Computed values

Crystal & Space group & Functional & Spontaneous polarisation [μC/cm²] & Upper limit of the energy barrier to polarisation reversal [meV/atom] & Potential-well depth of the polar phase (upper limit) [meV/atom] & Upper bound on the theoretical polarization switching field [MV/cm] & Energy of the nonpolar reference structure relative to the polar phase [meV/atom] \\
\hline
Zn2InSbO6 & R3, no. 146 & DFT (r2SCAN) & 55.8 & 19.1 & 19.1 & 7.6 & 19.1 \\
HgCdS2 & Pna21, no. 33 & r2SCAN+rVV10 & 52.8 & 82.9 & 82.9 & 18.1 & 82.9 \\
Al3CrO6 & R3, no. 146 & r2SCAN+U & 115 & 248 & 63.6 & 118 & 63.6 \\
wurtzite-derived ZnTiN2 & - & DFT (r2SCAN) & 123 & 55.3 & 55.3 & 20.4 & 55.3 \\
WO2(TeO3) & Cc, no. 9 & DFT (r2SCAN) & 64.6 & 17.1 & 17.1 & 4.7 & 17.1 \\
Li3NbO4 & Pmn21, no. 31 & DFT (r2SCAN) & 78.8 & 15.7 & -12.8 & 5.9 & -12.8 \\
SrScPO & Pmc21, no. 26 & DFT (r2SCAN) & 42.7 & 212 & 212 & 54.2 & 212 \\